Computed values

r2SCAN+rVV10 and r2SCAN run on MgSrBaP2 (Cmc21, orthorhombic) finished: C11 = 98.8 GPa, C12 = 31.7 GPa, C13 = 25.9 GPa, C22 = 81.8 GPa, C23 = 31.9 GPa, C33 = 59.0 GPa
HSE06 + spin-orbit coupling run on RhSi (P21/c, monoclinic), hole transport finished: max. power factor/τ (T = 300 K) = 2.5 ×10¹⁰ W/(m K² s), max. power factor/τ (T = 600 K) = 8.1 ×10¹⁰ W/(m K² s), max. power factor/τ (T = 900 K) = 17 ×10¹⁰ W/(m K² s)
r²SCAN run on AuBa2Sb (P4/mmm, tetragonal) finished: DOS within ~0.4 eV of EF = 0.322 states/eV per atom
HSE12s run on HfY5N6 (C2/m, monoclinic), (010) surface, 10.1 Å thick film (remark: doubtful: it includes the strain energy of another functional's geometry) finished: specific surface energy = 2.18 J/m²
r²SCAN run on Fe8Hf3Ge (R3m, rhombohedral) finished: Drude plasma frequency = 2.30 eV, vF,rms = 2.80 ×10⁵ m/s, ρλ = 28.0 ×10⁻¹⁶ Ω m², minimum unscreened plasma frequency = 2.24 eV, maximum Drude plasma frequency = 2.41 eV, ρ × λ (best axis) = 26.0 ×10⁻¹⁶ Ω m²
r2SCAN+SOC run on SnPbO3 (Fd-3m, cubic) finished: DOS within ~0.4 eV of EF = 0.632 states/eV per atom
HSE06 run on PtSbAs (Pca21, orthorhombic) finished: calculated minimum direct band gap = 0.81 eV, calculated Eg (with SOC) = 0.38 eV
r²SCAN run on SnAl3Pt4Y2 (P-4m2, tetragonal) finished: electric field gradient (EFG) Vzz at yttrium nuclei = 5.70 ×10²¹ V/m², (Vxx − Vyy)/Vzz at the Y site = 0.27, electric field gradient (EFG) Vzz at tin nuclei = -2.41 ×10²¹ V/m², (Vxx − Vyy)/Vzz at the Sn site = 0.00
r²SCAN run on B2 CuPd finished: K0 = 174 GPa
r²SCAN run on GdAsS (Pnma, orthorhombic) finished: DOS at the Fermi level = 0.002 per eV per atom
r²SCAN run on C40 TaSi2 (P6422) finished: superconducting transition temperature for μ* = 0.10 = 0.72 K, superconducting transition temperature for μ* = 0.16 = 0.00 K
LDA run on Ir2RuSi2 (P-3m1, trigonal) finished: heat of formation = -0.53 eV per atom
r2SCAN+rVV10 run on TaC(100) (Fm-3m)/InAs(100) (F-43m) junction finished: shortest interatomic distance across the interface = 2.38 Å, potential step due to the interface dipole = -0.335 eV
HSE06 + spin-orbit coupling run on ZnO/Mg0.25Cd0.0625Zn0.6875O interface (substrate: GaN(0001)) (remark: this method failed a lab check: barrier for holes) finished: valence band offset Ev(ZnO) − Ev(Mg0.25Cd0.0625Zn0.6875O) = 0.249 eV
r2SCAN+rVV10 with HSE06 band edges run on Mg2TeSe (I-42d, tetragonal), fluorine dopant on a selenium site (FSe), in the growth limit that most favours this defect finished: defect formation energy at mid-gap = 1.17 eV
r2SCAN, against HSE06's band edges run on calcite-type InBO3 (R-3c), interstitial Cu finished: donor level below the CBM = 1.27 eV, deepest defect transition level, from the nearer of the VBM and CBM = 1.38 eV